We ran DFT-r2SCAN on iridium-193 Mössbauer spectra of FeIr4Ru (space group Cmc21, No. 36) and found that its average Mössbauer isomer shift (IS) referenced to iridium metal is 0.34 mm/s.